First-principles data

Task: estimate the r2SCAN meta-GGA result for beta-NaFeO2-type cadmium germanium nitride.
Answer: density 6.72 g/cm^3, energy above the convex hull of competing phases -10 meV/atom and E<sub>coh</sub> per atom 3.72 eV atom⁻¹

Q: What does r2SCAN+rVV10 give for CsSe<sub>6</sub>Zr<sub>2</sub> (Immm)?
A: The E<sub>form</sub> is -1.38 eV atom⁻¹.

Task: estimate the r2SCAN+rVV10 result for Mn2TlAsTe (I4mm).
Answer: largest local moment 3.98 μB, saturation magnetic polarisation J<sub>s</sub> 0.00 T and magnetic energy difference ΔE = E<sub>other</sub> − E<sub>FM</sub> (lowest-energy other order) -407 meV per magnetic atom

Task: estimate the r2SCAN meta-GGA result for IrLi<sub>2</sub>Pd (P-6m2).
Answer: E<sub>form</sub> -0.32 eV atom⁻¹

Task: estimate the DFT (PBEsol) result for NbIr3 (Pm-3m) (on the lattice of HfIr3) (remark: without LO-TO splitting).
Answer: highest phonon wavenumber at q = 0 (without LO–TO splitting) 154 cm-1

Q: What does r2SCAN+U give for F<sub>6</sub>LiNiSr (Pmmm)?
A: The largest local moment is 0.91 μB, the saturation magnetic polarisation J<sub>s</sub> is 0.00 T and the magnetic energy difference ΔE = E<sub>other</sub> − E<sub>FM</sub> (lowest-energy other order) is -74 meV per magnetic atom.

Task: estimate the r2SCAN meta-GGA result for the (11-20) surface of Ba2NiSi (P-6m2).
Answer: workfunction 2.26 eV

Q: What does r2SCAN meta-GGA give for Ag<sub>3</sub>BiK<sub>3</sub>Sb (R3m)?
A: The total magnetic moment per atom is 0.00 μB per atom.

Q: What does DFT (PBEsol) give for AlIr<sub>2</sub>W (P4/mmm)?
A: The average volume per atom is 14.0 Å³/atom.

Task: estimate the r2SCAN+rVV10 result for LiSe<sub>2</sub>Sm (R-3m) (remark: 4f moments left out).
Answer: total magnetic moment per atom 0.00 μB per atom

Q: What does DFT (PBE) give for HfZrCO (P4/mmm)?
A: The average volume per atom is 12.3 Å³/atom.

Task: estimate the r2SCAN meta-GGA result for PSr (P-62m).
Answer: total magnetic moment per atom 0.00 μB per atom

Task: estimate the r2SCAN meta-GGA result for Co<sub>8</sub>Fe<sub>14</sub>Y<sub>7</sub> (Fm-3m).
Answer: total magnetic moment per atom 1.62 μB per atom

Task: estimate the HSE06 hybrid DFT result for S<sub>4</sub>Se<sub>2</sub>W<sub>3</sub> (P-62m).
Answer: calculated E<sub>gap</sub> 1.84 eV

When HfSiTe (P4/nmm) is measured, the density is 8.47 g/cm³ (calculated from lattice parameters).
Task: estimate the r2SCAN+rVV10 result for hafnium silicon telluride (P4/nmm).
Answer: density 8.35 g/cm^3, energy above the convex hull of competing phases -23 meV/atom, E<sub>coh</sub> per atom 5.48 eV atom⁻¹ and DOS at E<sub>F</sub> 0.21 per eV per atom

Q: What does HSE06 hybrid DFT give for GaP<sub>3</sub>SnZn (C222<sub>1</sub>)?
A: The E<sub>form</sub> is -0.34 eV atom⁻¹.

Q: What does r2SCAN meta-GGA give for Ga<sub>2</sub>LuNi<sub>4</sub> (P4<sub>2</sub>/mnm)?
A: The total magnetic moment per atom is 0.00 μB per atom.

Q: What does DFT-LDA give for Sr3La (Pm-3m)?
A: The E<sub>form</sub> is 0.18 eV atom⁻¹.

Task: estimate the r2SCAN meta-GGA result for Ta2Nb2W3 (I4/mmm) (no spin).
Answer: E<sub>form</sub> -0.07 eV atom⁻¹

Task: estimate the PBEsol+DMFT at 600 K result for MnF (R-3m) (double counting: following, kelvin: 600).
Answer: minimum of the magnetic-ion character at the VBM and at the CBM (DMFT, 0 if gapless or if the gap is set by a wide band) 0.0 %

Task: estimate the r2SCAN linear response result for KFeO2 (P3221).
Answer: spin-wave bandwidth (linear response) 185 meV, Weiss constant θ from linear-response J<sub>ij</sub> -1524 K and magnon velocity v<sub>m</sub> calculated by the linear-response method 61.7 km/s

Task: estimate the r2SCAN meta-GGA result for LaNiSn<sub>3</sub> (I4mm).
Answer: density 7.64 g/cm^3, E<sub>coh</sub> per atom 4.20 eV atom⁻¹ and DOS at E<sub>F</sub> 0.27 per eV per atom

Task: estimate the DFT (PBE) result for Pa<sub>2</sub>Sb<sub>3</sub>U<sub>2</sub> (P-4m2).
Answer: average volume per atom 28.7 Å³/atom

Task: estimate the r2SCAN+rVV10 result for strontium metavanadate (Cmc2<sub>1</sub>) (nonmagnetic calculation).
Answer: shear modulus 34.1 GPa and elastic modulus (E) 82.7 GPa